When In2Ga2Hf5O16 in C2/m, no. 12 is calculated with DFT (r2SCAN), the unit-cell volume (50 atoms) is 642.5 Å³ and the volume per atom is 12.85 Å³.